Calculated properties

HSE06+BSE gives KCN (space group Cc) (at 2 GPa) a binding energy of the lowest direct exciton of 2.520 eV, an energy of the lowest bright exciton of 4.128 eV, a reflectance at 589 nm of 5.505 % and a refractive index at 589 nm of 1.613. Experiment gives KCN (Fm-3m) at ambient pressure a refractive index of 1.41 (single crystal, at 589 nm, 298 K).

HSE06+BSE predicts that ScInPbCl₆ (space group P312, trigonal) (+1.5% uniaxial strain along [0001]) has a binding energy of the lowest direct exciton of 0.808 eV, an energy of the lowest bright exciton of 3.646 eV and a refractive index at 589 nm with excitons of 2.188.

HSE06+BSE gives a two-dimensional structure of ZrS₂ (space group R3̄m, rhombohedral) (1 layer) a binding energy of the lowest direct exciton of 0.630 eV and an energy of the lowest bright exciton of 1.914 eV.

HSE06+BSE gives LiGaSi₂O₆ (space group C222, orthorhombic) (on the lattice of LiAlSi2O6) a binding energy of the lowest direct exciton of 1.306 eV, an energy of the lowest bright exciton of 5.673 eV and a refractive index at 589 nm with excitons of 1.653.

HSE06+BSE predicts that SrCO₃ (space group R3m, rhombohedral) (-2.25% biaxial strain in the (11-20) plane) has a binding energy of the lowest direct exciton of 2.172 eV and a refractive index at 589 nm with excitons of 1.773. Experiment gives unstrained SrCO3 (aragonite type, Pnma) a refractive index of 1.62 (average over the principal directions).

HSE06+BSE gives MgSeO4 (space group Cmcm) a binding energy of the lowest direct exciton of 1.774 eV and a refractive index at 589 nm with excitons of 1.734.

G0W0+BSE gives Cs2AsF5 (space group I4mm) a binding energy of the lowest direct exciton of 2.216 eV, an energy of the lowest bright exciton of 5.423 eV and a refractive index at 589 nm with excitons of 1.521.

G0W0+BSE predicts that Cl (space group Cmce, orthorhombic) (+2.25% uniaxial strain along [100], other dimensions held) has a binding energy of the lowest direct exciton of 3.466 eV, an energy of the lowest bright exciton of 5.926 eV and a refractive index at 589 nm with excitons of 1.601.

G0W0+BSE predicts that C₂H₆Zn (space group P2₁/c, monoclinic) has a binding energy of the lowest direct exciton of 1.458 eV, an energy of the lowest bright exciton of 5.860 eV and a refractive index at 589 nm with excitons of 1.742.

G0W0+BSE predicts that CuNbO3 (space group R-3) has a binding energy of the lowest direct exciton of 0.287 eV, an energy of the lowest bright exciton of 2.067 eV and an onset of strong absorption (10 per μm) of 1.962 eV.

HSE06+BSE predicts that beta-Zn₂V₂O₇ has a binding energy of the lowest direct exciton of 1.212 eV, an energy of the lowest bright exciton of 2.950 eV and a refractive index at 589 nm with excitons of 2.233.

HSE06+BSE gives Si₂H₂Cl₄ (space group P2₁/c, monoclinic) a binding energy of the lowest direct exciton of 1.679 eV, an energy of the lowest bright exciton of 4.109 eV and a refractive index at 589 nm with excitons of 1.826.